Computed values

When Ca$_2$CuF$_8$ (C2/m) (under biaxial strain of +3% in the (010) plane) is calculated with r²SCAN, the lattice strain Δd/d$_0$ of the (010) planes is -1.353 %.